Compound; Space group; Functional; Cell volume V [Å³]; Number of formula units Z
BaPt2Sb2; C2/m, no. 12; PBEsol; 473.5; 4